DFT results

* BiTlRb₂ (space group P2₁/m, #11), at T = 300 K: r²SCAN+rVV10 median speed of the phonons responsible for heat conduction along the hardest heat-flow direction 0.76 km s⁻¹, median phonon lifetime (heat-carrying modes, minimum-κ direction) 16 ps
* Ni₇CoSi₂Ge₂ (space group Pm, #6), at a pressure of 15 GPa: PET-OMat-S (machine-learned potential) V/N 10.6 Å³ per atom
* CH₄N₂Se (space group P4/nmm, #129), at a pressure of 0.5 GPa: G0W0+BSE lowest direct exciton binding energy 1.794 eV, BSE refractive index at 589 nm 1.786
* c-Na₃SbS₄: r²SCAN ωLO,max 398 cm^-1
* BiHf₈ (space group I4/mmm, #139): r²SCAN volume-normalized absorption cross section of a small nanosphere in water (400–700 nm) 14 μm²/μm³, volume-normalized absorption cross section of a small nanosphere in water (700–1350 nm) 4.4 μm²/μm³
* ZnCuYMg (space group F4̄3m, #216): r²SCAN min. optical phonon freq. at Γ (imag. as negative) 97.59 cm^-1
* In₂Au₂Ac (space group I4/mmm, #139): r²SCAN interband ε2 at 3 eV 13, interband ε2 at 5 eV 5.1
* anatase TiO₂ (space group I4₁/amd, #141), Mg at the Ti position paired with a H interstitial defect (Mg_Ti–Hᵢ): r²SCAN (remark: the host may rearrange around Mg_Ti–H_i(+1)) binding energy of the complex (energy released on pairing) for Mg_Ti⁰ + Hᵢ⁺¹ ⇌ (Mg_Ti–Hᵢ)⁺¹ 0.29 eV
* In₂RuSc₂ (space group I4/mmm, #139): r²SCAN average Bader volume of Sc 11.7 Å3, average Bader volume of Ru 25.5 Å3, average Bader volume of In 27.2 Å3
* In₆Se₅S (space group P3m1, #156): rev-vdW-DF2 elastic stiffness c33 32.32 GPa, elastic stiffness c44 9.92 GPa, Poisson's ratio (Hill) 0.269
* CrCoF₆ (space group R3̄, #148), with the lattice vectors of CoWF₆: PET-OMat-S (machine-learned potential) (remark: without LO-TO splitting) top zone-centre optical mode 663 cm^-1
* SrY2S3 (space group P-3m1), started as P-3m1 (form 1): HSEsol D(E) averaged from about 0.4 eV below to about 0.4 eV above EF 0.293 states/eV per atom
* T2-phase NbNaO₃: r²SCAN density of states effective mass for electrons 1.6 mₑ, CB effective density of states at 300 K 5.2e+19 cm⁻³, energy separation between the two lowest conduction bands 0.00 eV, effective mass (holes) 1.8 mₑ, hole DOS effective mass 4.8 mₑ, Nv at 300 K 2.6e+20 cm⁻³
* K4La3NpSe8 (space group R-3m): r²SCAN+rVV10 Nv at 300 K 1.4e+20 cm⁻³, valence-band separation Ev1 − Ev2 within the VBM spin channel 0.00 eV, separation of the valence-band edges of the two spin channels 1.26 eV
* NdAu3Al7 (space group R-3c): r²SCAN K0 111 GPa
* CuTaZr (space group P4/nmm, #129): r²SCAN C11 196 GPa, C12 106 GPa, C13 119 GPa, C33 213 GPa, C44 59.6 GPa, C66 64.4 GPa
* LaYIn6 (space group P4/mmm): r²SCAN N_5d(EF) of La in states/(eV·La atom) 0.57, N_4f(EF) of La in states/(eV·La atom) 0.17, N_4d(EF) of Y in states/(eV·Y atom) 0.66, N_5s(EF) of In in states/(eV·In atom) 0.12, N_5p(EF) of In in states/(eV·In atom) 0.30
* Zn₃HgSTe₃(112̄0) slab (space group P3m1, #156), 6.4 Å thin film: r²SCAN nearest-neighbor distance averaged over all atoms 2.505 angstrom, slab thickness between the outermost nuclei 5.128 angstrom, shortest interatomic contact 2.254 angstrom
* AlBN₂ (space group R3m, #160), uniaxially strained by -0.75% along [0001]: GGA-PBEsol energy relative to the unstrained structure 0.969 meV/atom, uniaxial stress σ (positive in tension) -4.954 GPa
* SnIn₅Ru₆ (space group Cmmm, #65), biaxially strained by +1% in the (001) plane: r²SCAN lattice constant a 4.578 angstrom, unit cell dimension b 13.74 angstrom, lattice parameter c 6.346 angstrom, D_calc 10.80 g/cc, nearest-neighbor distance averaged over all atoms 2.764 angstrom, minimum first-shell distance around Sn 2.750 angstrom
* 2L-ZnPS₃: r²SCAN+rVV10 normal stiffness per unit area 54.5 GPa/nm, interfacial shear stiffness 12.3 GPa/nm, vertical gap between the layers' outermost atomic centres 3.28 angstrom
* Al₂GaP₂As (space group I4̄m2, #119), uniaxially strained by +1.5% along [110]: PBEsol+D3 energy relative to the unstrained structure 1.192 meV/atom, uniaxial stress σ (positive in tension) 1.244 GPa
* Hf₃Sc₂N₆ (space group C2/m, #12): r²SCAN E_f -1.96 eV atom⁻¹
* Cr₄FeMgO₈ (space group Cm, #8): r²SCAN+U K0 190 GPa